DFT results

When HfAg3Br2F6 (No. 12) is calculated with HSE06, the calculated spin-resolved band gap (one channel) is 3.79 eV.
When Ti3ScSr4O12 (No. 229) is calculated with HSE06, the calculated spin-resolved band gap (one channel) is 4.13 eV.
We ran HSE06 on Hf2La3N6 (No. 139) and found that its calculated spin-resolved band gap (one channel) is 1.82 eV.
When Be2K3Cl8 (No. 166) is calculated with HSE06, the calculated spin-resolved band gap (one channel) is 7.32 eV.
When MnBaSe3 (No. 11) is calculated with HSE06, the calculated spin-resolved band gap (one channel) is 2.28 eV.